First-principles data

- Bi₂ZnBa₂ [Ibam, no. 72], +1.2% uniaxial deformation along [010]: HSE06 hybrid DFT longest center-to-vertex distance in the Ba coordination polyhedron 3.692 Å, average lateral strain -0.217 %
- Cu₄BaAs₂ [Cmmm, no. 65], (100) biaxial strain, ε = -1.2%: r2SCAN meta-GGA longest center-to-vertex distance in the Ba coordination polyhedron 3.680 Å, strain along the (100) plane normal 0.692 %